DFT results

Calculations on Ba$_{2}$CuScO$_{4}$ in P4/mmm with r2SCAN yield a D$_{calc}$ of 5.47 g/cm³, an energy above the convex hull of competing phases of -41 meV atom⁻¹ and a cohesion energy of 5.72 eV/atom.

Calculations on HfRe$_{2}$ in P6$_{3}$/mmc with r2SCAN yield a D$_{calc}$ of 17.83 g/cm³, an energy above the convex hull of competing phases of -127 meV atom⁻¹, a cohesion energy of 7.59 eV/atom and a DOS at E$_{F}$ of 0.67 per eV per atom.